Calculated properties

Calculations on N on As's site next to Si on Ga's site in zinc-blende GaAs [F-43m] with hybrid DFT (HSE06) (remark: shallow levels aren't counted) yield a highest thermodynamically stable charge state of 1 e and a lowest stable charge state of -1 e.

Calculations on an Al substitutional on La adjacent to a vacancy on the O sublattice in hexagonal La2O3 [P-3m1] with hybrid DFT (HSE06) (remark: shallow levels aren't counted) yield a highest thermodynamically stable charge state of 2 e and a lowest stable charge state of -2 e.

With hybrid DFT (HSE06), we obtain for a Ga substitutional on Sn adjacent to a vacancy on the O sublattice in cassiterite (SnO2) (remark: shallow levels aren't counted) a highest thermodynamically stable charge state of 2 e and a lowest stable charge state of 1 e.

With hybrid DFT (HSE06), we obtain for an Al substitutional on Sc adjacent to a Mg substitutional on Sc in cubic Sc2O3 (remark: the host may rearrange around Al_Sc–Mg_Sc(+2); shallow levels aren't counted) a highest thermodynamically stable charge state of 2 e.

Calculations on a F substitutional on O adjacent to a Ga substitutional on Mg in B1 MgO with hybrid DFT (HSE06) (remark: shallow levels aren't counted) yield a highest thermodynamically stable charge state of 2 e and a lowest stable charge state of 0 e.

Calculations on an Ag substitutional on Zn adjacent to interstitial H in wurtzite ZnO [P63mc] with hybrid DFT (HSE06) (remark: shallow levels aren't counted) yield a highest thermodynamically stable charge state of 1 e and a lowest stable charge state of 0 e.

Calculations on C on Si's site next to a vacancy of Ge in zinc-blende SiGe [F-43m] (an ordered alloy) with hybrid DFT (HSE06) (remark: C_Si–v_Ge(0) can rearrange into a lower defect; shallow levels aren't counted) yield a highest thermodynamically stable charge state of 0 e.

With hybrid DFT (HSE06), we obtain for an Al substitutional on Hf adjacent to a Mg substitutional on Hf in monoclinic HfO2 [P21/c] (remark: the host may rearrange around Al_Hf–Mg_Hf(0); shallow levels aren't counted) a highest thermodynamically stable charge state of 0 e.

With hybrid DFT (HSE06), we obtain for a Ti substitutional on Si adjacent to interstitial H in beta-Si3N4 (remark: shallow levels aren't counted) a highest thermodynamically stable charge state of 1 e.

With hybrid DFT (HSE06), we obtain for Be on Al's site next to Si on Al's site in wurtzite AlN [P63mc] (remark: shallow levels aren't counted) a highest thermodynamically stable charge state of 1 e and a lowest stable charge state of 0 e.

Calculations on Be on In's site next to O on P's site in zinc-blende InP [F-43m] with hybrid DFT (HSE06) (remark: shallow levels aren't counted) yield a highest thermodynamically stable charge state of 2 e and a lowest stable charge state of 0 e.

With hybrid DFT (HSE06), we obtain for a Si substitutional on Al adjacent to a vacancy on the Al sublattice in theta-Al2O3 (remark: the host may rearrange around Si_Al–v_Al(+2); shallow levels aren't counted) a highest thermodynamically stable charge state of 2 e.

Calculations on a F substitutional on C adjacent to a vacancy on the C sublattice in 4H-SiC with hybrid DFT (HSE06) (remark: shallow levels aren't counted) yield a highest thermodynamically stable charge state of 3 e and a lowest stable charge state of -1 e.